LaTa2N4 in Cmcm, orthorhombic by r2SCAN → avg. Bader vol. (La) 16.7 Å^3, avg. Bader vol. (Ta) 10.3 Å^3, avg. Bader vol. (N) 12.4 Å^3
Rb2UF6 in Cmcm, orthorhombic by r2SCAN+U → avg. Bader vol. (Rb) 25.0 Å^3, avg. Bader vol. (U) 15.7 Å^3, avg. Bader vol. (F) 15.6 Å^3
Hf4GaSi in I422, tetragonal by HISS → near-Fermi-level density of states (DOS, window half-width ≈ 0.4 eV) 0.462 states/eV per atom
Lu2FeAl3 in R-3m, (01-15) surface by r2SCAN → surface energy σ 1.67 J/m2
PbTe3 in P4/nmm, tetragonal, Bi at the Pb position, on 1 of 8 sublattice sites by PBEsol → near-Fermi-level density of states (DOS, window half-width ≈ 0.4 eV) 0.453 states/eV per atom
zinc-blende SiGe, biaxial ε∥ = +2%, (110) plane by SevenNet-0 (machine-learned potential) → mean atomic volume 22.4 Å³/atom
LiCu12Al16 in I-43m, cubic by PBEsol, from the Fermi surface → directionally averaged Drude plasma energy 5.03 eV
KLiYF5 in P21/c, monoclinic, Y-on-Li antisite defect, Δμ at the growth limit of lowest defect ΔHf by r2SCAN with HSE06 band edges → formation energy (charge +2, Fermi level at VBM) -12.12 eV, formation energy (charge +1, Fermi level at VBM) -4.89 eV, formation energy (charge 0, Fermi level at VBM) 3.06 eV, formation energy (charge -1, Fermi level at VBM) 11.82 eV